Simulation summary

PET-OMat-S (machine-learned potential) run on hexagonal Sc5C3N in P63mc finished: unit-cell volume (18 atoms) = 281.9 Å³
DFT-LDA run on tetragonal lithium yttrium sulfide LiYS2 in I41/amd finished: unit cell volume (Z = 4) = 307.4 Å³, volume per atom = 19.22 Å³